Simulation summary

| formula | space group | case | theory | remark | static dielectric constant | experiment |
|---|---|---|---|---|---|---|
| MgAl2Se2S2 | P2 | - | DFT (PBEsol) | - | 8.0 | - |
| AlGaN2 | P3m1 | +1.2% uniaxial strain along [0001] | DFT (PBEsol) | - | 9.5 | - |
| cadmium chromium sulfide thiospinel | - | - | B3LYP | - | 10.8 | static permittivity 9.79 (spinel, 300 K) |
| Na3NbSe4 | I-43m | - | DFT (PBEsol) | doubtful | 14.3 | - |